## NaSiB$_3$ (No. 166)
r2SCAN+rVV10 results
cell volume (hexagonal axes, Z = 6): 351.0 Å³
volume per atom: 11.70 Å³

## Pt2Hg3 (R-3c)
r2SCAN meta-GGA results
unit cell volume (hexagonal axes): 600.0 Å³
number of atoms in the cell: 30

## 2H delafossite silver indium oxide
PET-OMat-S+D3(BJ) (machine-learned potential) results
cell volume: 119.9 Å³
number of formula units Z: 2

## K2NiF4-type dicalcium silicate (No. 139)
r2SCAN+D4 results
conventional cell volume (Z = 2): 147.0 Å³

## MgGeN2O8 (C2/m)
r2SCAN meta-GGA results
volume of the conventional unit cell (24 atoms): 225.1 Å³

## MgZnO$_2$ (magnesium zinc oxide) (No. 160)
rigid-ion Morse (force field) results
unit cell volume (hexagonal axes): 142.6 Å³
number of formula units Z: 3

## Zn-In compound Zn$_5$In (No. 12)
r2SCAN meta-GGA results
unit cell volume: 205.8 Å³
number of atoms in the cell: 12
volume per atom: 17.15 Å³

## Cs$_3$Ge$_2$I$_4$Br$_3$ (No. 71)
r2SCAN+rVV10 results
unit-cell volume (Z = 2): 965.0 Å³
volume per atom: 40.21 Å³

## MnWP2 (P63/mmc)
SevenNet-0 (machine-learned potential) results
volume of the unit cell (8 atoms): 104.0 Å³

## Ga$_2$GeSe (No. 122)
HSE06 hybrid DFT results
unit cell volume (Z = 4): 384.2 Å³
volume per atom: 24.01 Å³

## In$_2$GaSb$_3$ (indium gallium antimonide) (No. 44)
r2SCAN meta-GGA results
volume of the conventional unit cell (12 atoms): 396.0 Å³

## Cu$_3$Mn$_3$O$_8$ (copper manganese oxide) (No. 166)
r2SCAN+U results
cell volume V (hexagonal axes): 430.9 Å³
number of atoms in the cell: 42

## Cd3Cr9S16 (P-4m2)
r2SCAN meta-GGA results
unit-cell volume (Z = 1): 535.4 Å³
volume per atom: 19.12 Å³

## indium(I) sulfide (No. 63)
HSE06 hybrid DFT results
unit cell volume (Z = 4): 300.0 Å³
volume per atom: 25.00 Å³

## Mn4Sb2AsP (P-3m1)
SevenNet-0 (machine-learned potential) results
unit cell volume (8 atoms): 129.4 Å³

## V-Pd compound V$_3$Pd (No. 65)
r2SCAN meta-GGA results
unit cell volume: 110.2 Å³
number of formula units Z: 2
volume per atom: 13.78 Å³